Calculations on RbPdNp$_{2}$S$_{4}$ [Cmcm] with r2SCAN meta-GGA yield a magnetic moment of 7.02 μB per formula unit. Calculations on BaYAgSe$_{3}$ [Cmcm] with r2SCAN+rVV10 yield a magnetic moment of 0.00 μB per formula unit. With r2SCAN meta-GGA, we obtain for AgIn$_{3}$As$_{2}$Te$_{2}$ [P$\bar{4}$m2] a magnetic moment of 0.00 μB per formula unit. Calculations on TaSe$_{4}$ [C2/c] with r2SCAN+rVV10 yield a magnetic moment of 0.00 μB per formula unit. With PBE+D3(BJ), we obtain for hexagonal WVS2Se2 [P-6m2] a magnetic moment of 0.85 μB per formula unit. Calculations on Fe$_{2}$Pd$_{3}$Ag [P4/mmm] with v2-sregTM yield a magnetic moment of 6.98 μB per formula unit. Calculations on Mn$_{2}$Hg$_{2}$SeTe$_{3}$ [P3m1] with rev-vdW-DF2 (remark: not the ground state) yield a magnetic moment of 9.93 μB per formula unit. With rMS-RPBEl, we obtain for Ru$_{2}$Ge [P6$_{3}$/mmc] (remark: another spin order may be lower) a magnetic moment of 1.01 μB per formula unit. Calculations on PdPtTe3 [R-3m] with vdW-DF-cx yield a magnetic moment of 0.00 μB per formula unit. With r2SCAN meta-GGA, we obtain for Sr2NiGa5Si [Ama2] a magnetic moment of 0.00 μB per formula unit. With DFT (PBEsol), we obtain for rutile MnF$_{2}$ [P4$_{2}$/mnm] (remark: not the ground state) a magnetic moment of 5.00 μB per formula unit. With r2SCAN+rVV10, we obtain for ScAlCO [P6$_{3}$mc] a magnetic moment of 0.00 μB per formula unit. With r2SCAN meta-GGA, we obtain for YMgCu$_{10}$ [Pmmm] a magnetic moment of 0.00 μB per formula unit. Calculations on Mg$_{2}$CrFeAl$_{2}$O$_{8}$ [Imm2] with r2SCAN meta-GGA (remark: not the ground state) yield a magnetic moment of 8.00 μB per formula unit. Calculations on SbVS4 [P3m1] with vdW-DF-cx (remark: another spin order may be lower) yield a magnetic moment of 1.07 μB per formula unit. Calculations on NaCrWS4 [P2/m] with DFT (PBEsol) (remark: another spin order may be lower) yield a magnetic moment of 1.68 μB per formula unit. Calculations on LaYMnRh$_{2}$ [Pmmm] with optPBE-vdW (remark: another spin order may be lower) yield a magnetic moment of 3.77 μB per formula unit. With DFT (PBEsol), we obtain for Sr$_{2}$MgIrO$_{6}$ [Fm$\bar{3}$m] (remark: not the ground state) a magnetic moment of 1.44 μB per formula unit. With r2SCAN meta-GGA, we obtain for MgMnS$_{2}$ [Pbcn] a magnetic moment of 0.00 μB per formula unit. With MS0, we obtain for LaMnAsO$_{6}$ [P312] (remark: other calculations of this phase find no net moment) a magnetic moment of 3.00 μB per formula unit. With r2SCAN meta-GGA, we obtain for Ag2Pb2Fe3O6 [C2/m] a magnetic moment of 0.00 μB per formula unit. Calculations on triclinic CeAg2CuCl8 [P-1] with r2SCAN+rVV10 yield a magnetic moment of 0.00 μB per formula unit. Calculations on Ni$_{9}$Au$_{2}$O$_{13}$ [Cm] with r2SCAN meta-GGA (remark: the magnetic order is undecided) yield a magnetic moment of 1.00 μB per formula unit. With r2SCAN meta-GGA, we obtain for TmMn6GaGe5 [Cm] (remark: 4f moments left out) a magnetic moment of 0.00 μB per formula unit. Calculations on Ga$_{2}$Al$_{4}$O$_{9}$ [P$\bar{3}$c1] with r2SCAN meta-GGA yield a magnetic moment of 0.00 μB per formula unit. Calculations on Ti$_{2}$NiOsP$_{2}$ [Pmc2$_{1}$] with r2SCAN meta-GGA yield a magnetic moment of 0.00 μB per formula unit. Calculations on Ag$_{2}$TiO$_{3}$ [P6$_{3}$/mcm] with r2SCAN+U yield a magnetic moment of 0.00 μB per formula unit. With r2SCAN meta-GGA, we obtain for Na$_{2}$O [Pnma] a magnetic moment of 0.00 μB per formula unit. Calculations on Fe$_{5}$CoPd$_{2}$Pt$_{2}$ [Pmm2] with r2SCAN+rVV10 (remark: another spin order may be lower) yield a magnetic moment of 18.98 μB per formula unit. With r2SCAN meta-GGA, we obtain for Fe$_{4}$O$_{5}$ [Cmcm] a magnetic moment of 0.00 μB per formula unit. With r2SCAN meta-GGA, we obtain for Mg$_{3}$Ni$_{3}$Rh$_{8}$Ga$_{2}$ [Pm$\bar{3}$m] a magnetic moment of 6.81 μB per formula unit. With r2SCAN meta-GGA, we obtain for BaNb$_{2}$O$_{6}$ [Pbam] a magnetic moment of 0.00 μB per formula unit.